According to r²SCAN+rVV10, Ru3CoCu6Al2 (Cm) (remark: doubtful: it includes the strain energy of another functional's geometry) has an E_f of -0.05 eV/atom. At the r²SCAN level, V2IrPd (Pmmn) shows an absolute value of the nuclear quadrupole coupling constant of palladium of 39.9 MHz and a max. NQR freq. (Pd) of 11.5 MHz. At the HSE06+D3 level, Li2H6S3O (Cm) shows an average O nearest-neighbor distance of 0.963 Å and an average S nearest-neighbor distance of 1.355 Å. According to r²SCAN with HSE06 band edges, the Ca_i defect in aragonite CaCO3 (Pnma) (in the growth that favours it most) (remark: further charges may be stable) has a formation energy at the VBM for charge state +2 of -2.48 eV, a formation energy at the VBM for charge state +1 of 2.16 eV and a formation energy at the VBM for charge state 0 of 5.19 eV. At the OFR2 level, Mg2Y2LuIn (P-3m1) (-0.75% biaxial strain in the (0001) plane) shows a mean atomic volume of 25.2 Å3/atom. According to r²SCAN, Hf2ZrFe9 (R-3m) has a bulk modulus B0 of 160 GPa. At the r²SCAN with HSE06 band edges level, the Vac_Ti defect in pyrochlore Tm2Ti2O7 (in the growth that favours it most) shows a formation energy at the VBM for charge state +1 of 3.60 eV, a formation energy at the VBM for charge state 0 of 5.18 eV, a formation energy at the VBM for charge state -1 of 6.93 eV, a formation energy at the VBM for charge state -2 of 9.10 eV and a formation energy at the VBM for charge state -4 of 12.02 eV. According to r²SCAN+rVV10 shifted to the HSE06 gap, Fr2NpO2Br4 (P21/c) has an index of refraction at 589 nm along a principal axis tilted 17° from a of 1.83, a refractive index n along [010] at λ = 589 nm of 1.89 and an index of refraction at 589 nm for light polarized 31° from the c-axis of 1.90. At the PBEsol level, HfAs (R3m) (remark: doubtful) shows an average electron speed at the Fermi level of 3.634 10⁵ m/s. According to r²SCAN, Y2ZrIr4Ge3 (P-4m2) has a bulk modulus B0 of 167 GPa. According to r²SCAN, ZrZn2Al (P4/mmm) has a single-crystal elastic constant C11 of 198 GPa, a single-crystal elastic constant C12 of 68.7 GPa, a single-crystal elastic constant C13 of 66.3 GPa, a single-crystal elastic constant C33 of 188 GPa, a single-crystal elastic constant C44 of 85.5 GPa and a single-crystal elastic constant C66 of 93.4 GPa. According to r²SCAN, half-Heusler MgPtSb (F-43m) has a shear modulus of elasticity of 38.2 GPa, a Young's modulus of 102 GPa, a transverse contraction ratio of 0.34, a calculated density of 9.09 g/cm3, a bulk modulus −V(∂P/∂V) of 105 GPa and a Ranganathan–Ostoja-Starzewski anisotropy index of 0.06.